compound & space group & functional & result \\
\hline
BaSn3 & P63/mmc & r²SCAN & unit cell volume 258.4 Å³; number of formula units Z 2 \\
BaMgZn$_2$Ga$_2$ & P$\bar{3}$m1 & HSE06 & volume of the unit cell (6 atoms) 136.1 Å³ \\
PtPd2NiSi4 & Pm & PET-OMat-S (machine-learned potential) & unit cell volume 115.4 Å³; number of atoms in the cell 8 \\
Cs$_4$ZnCl$_6$ & Im$\bar{3}$m & PET-MAD-S 1.6 (machine-learned potential) & cell volume V 921.3 Å³; number of formula units Z 2 \\
In$_2$CuAu$_3$Sn$_3$ & P3m1 & r²SCAN & unit cell volume 205.9 Å³; number of atoms in the cell 9 \\
Pb$_7$SSe$_4$Te$_2$ & R$\bar{3}$m & MACE-MPA-0 (machine-learned potential) & unit-cell volume (hexagonal axes) 1310 Å³; number of atoms in the cell 42; volume per atom 31.20 Å³ \\
Hf$_2$Se$_3$S & P$\bar{3}$m1 & rVV10 & volume of the conventional unit cell 301.1 Å³; number of formula units Z 2; volume per atom 25.09 Å³ \\
Ta4MoRuC2N4 & Cm & r²SCAN & unit cell volume 277.0 Å³; number of formula units Z 2 \\
NbRhSi & F$\bar{4}$3m & MS2 & cell volume (12 atoms) 201.9 Å³ \\
KBaCu$_2$Sb$_2$ & P$\bar{3}$m1 & r2SCAN+rVV10 & cell volume V 173.0 Å³; number of atoms in the cell 6 \\
Cd$_4$MnO$_5$ & C2/m & PBE+U & cell volume V (Z = 4) 529.2 Å³ \\
Cu$_2$ZnHfTe$_4$ & P$\bar{4}$2m & r2SCAN+rVV10 & unit cell volume (8 atoms) 218.0 Å³; volume per atom 27.25 Å³ \\
Cd$_2$Al$_2$SiGeO$_8$F$_2$ & C2 & MS1 & conventional cell volume 355.9 Å³; number of atoms in the cell 32 \\
Sc$_4$CoRu$_3$C$_8$ & I$\bar{4}$2m & PBEsol & unit-cell volume (32 atoms) 353.6 Å³; volume per atom 11.05 Å³ \\
TaHf$_7$Si$_8$ & Pmmm & PET-OMAD-S (machine-learned potential) & unit-cell volume 271.7 Å³; number of formula units Z 1; volume per atom 16.98 Å³ \\
sodium hydrogen selenide & P2$_1$/m & PBEsol & unit cell volume 112.7 Å³; number of atoms in the cell 6 \\